We ran DFT (PBE) on CsCl-type RuSi [Pm-3m] and found that its unit cell volume (Z = 1) is 25.29 Å³ and its volume per atom is 12.65 Å³.
We ran HSE06 hybrid DFT on K2ZnSnBi2 [P3m1] and found that its volume of the conventional unit cell is 232.6 Å³ and its number of formula units Z is 1.
When HfZrCTe [P63mc] is calculated with DFT (PBEsol), the cell volume is 138.7 Å³ and the number of atoms in the cell is 8.
When AlInSe2 [Cm] is calculated with HSE06 hybrid DFT, the cell volume (8 atoms) is 186.0 Å³ and the volume per atom is 23.26 Å³.
When LiInGe2 [P63/mmc] is calculated with r2SCAN meta-GGA, the unit cell volume (16 atoms) is 347.7 Å³.
We ran r2SCAN meta-GGA on α-PrB3O6 and found that its volume of the conventional unit cell is 411.6 Å³, its number of formula units Z is 4 and its volume per atom is 10.29 Å³.
When Ge4SbAsTe4 [R-3m] is calculated with r2SCAN+rVV10, the cell volume V (hexagonal axes) is 777.9 Å³ and the number of formula units Z is 3.
When YScCdAg [F-43m] is calculated with DFT (PBEsol), the cell volume V is 355.5 Å³ and the number of atoms in the cell is 16.
When Ta3NbO6 [R-3] is calculated with r2SCAN meta-GGA, the conventional cell volume (hexagonal axes) is 814.8 Å³ and the number of atoms in the cell is 60.
We ran r2SCAN meta-GGA on La6Ga2NO [Fm-3m] and found that its unit cell volume (Z = 4) is 1020 Å³.
We ran DFT (PBE) on Ni10In2Al3 [Pnnm] and found that its cell volume V is 376.2 Å³ and its number of atoms in the cell is 30.
When Al3Ga3N5P [P1] is calculated with DFT (PBEsol), the conventional cell volume (Z = 1) is 146.3 Å³.
We ran DFT (PBEsol) on Co4NiPtCu2 [P2/m] and found that its cell volume is 90.98 Å³ and its number of atoms in the cell is 8.
We ran HSE06 hybrid DFT on RbNaAg2Se2 [P-3m1] and found that its volume of the conventional unit cell is 156.6 Å³ and its number of formula units Z is 1.
When Hf8Si [I4/mmm] is calculated with DFT (PBEsol), the unit cell volume (18 atoms) is 364.5 Å³.
When PbCd4Se5 [Imm2] is calculated with DFT-LDA, the unit cell volume is 584.2 Å³ and the number of atoms in the cell is 20.
We ran r2SCAN+rVV10 on EuCl2 [Pnma] and found that its unit-cell volume (12 atoms) is 294.0 Å³.
We ran r2SCAN+rVV10 on Rb3LaO3 [C2/m] and found that its cell volume is 693.6 Å³ and its number of formula units Z is 4.
We ran r2SCAN meta-GGA on BeCd3SeTe3 [Amm2] and found that its unit cell volume is 484.1 Å³ and its number of formula units Z is 2.
We ran DFT (PBEsol) on ZnCdGe2As4 [P1] and found that its volume of the conventional unit cell is 567.8 Å³ and its number of atoms in the cell is 24.
When PTaC2 [P3m1] is calculated with PET-MAD-S 1.6 (machine-learned potential) (remark: doubtful: it relaxed to a cell whose proportions differ from the given one's by over 8%), the conventional cell volume is 124.1 Å³, the number of atoms in the cell is 8 and the volume per atom is 15.52 Å³.
We ran DFT (PBE) on Ra(IO3)2 [C2/c] and found that its unit cell volume (36 atoms) is 752.0 Å³.
When Cu2Sn [Fm-3m] is calculated with r2SCAN meta-GGA, the volume of the unit cell is 215.2 Å³ and the number of formula units Z is 4.
When CuMgMo2N3 [P1] is calculated with r2SCAN meta-GGA, the unit-cell volume (70 atoms) is 723.1 Å³.
We ran PET-MAD-S 1.6 (machine-learned potential) on Zr4PtAg [P4/mmm] and found that its cell volume is 124.6 Å³ and its number of formula units Z is 1.
When YLaRu2Sn2 [P4mm] is calculated with DFT-LDA, the unit cell volume is 136.7 Å³, the number of atoms in the cell is 6 and the volume per atom is 22.78 Å³.
When Ba4Cu2Sc2O9 [Fmmm] is calculated with r2SCAN meta-GGA, the cell volume (Z = 4) is 1089 Å³.
We ran HISS on Zr4Ti4SiGe3 [I4mm] and found that its cell volume (24 atoms) is 426.8 Å³.
When In3As2S [P-3m1] is calculated with HSE06 hybrid DFT, the conventional cell volume is 134.9 Å³ and the number of formula units Z is 1.
We ran DFT-LDA on TlCdInI6 [P312] (remark: doubtful: it relaxed to a cell whose proportions differ from the given one's by over 8%) and found that its cell volume (9 atoms) is 336.0 Å³.
We ran WC on SrCuGaP2 [I-4m2] and found that its cell volume is 188.4 Å³ and its number of atoms in the cell is 10.
When GaTeI [P21/c] is calculated with rev-vdW-DF2, the unit cell volume is 422.0 Å³ and the number of formula units Z is 4.